Computed values

B2 RhGa (Pm-3m) by PBEsol+DMFT => γ_el 1.582 mJ/(mol K²)
Ag2CoAl3 (P4/mmm), on the lattice of Ir2CoAl3 by PBEsol+DMFT => γ_el 7.392 mJ/(mol K²)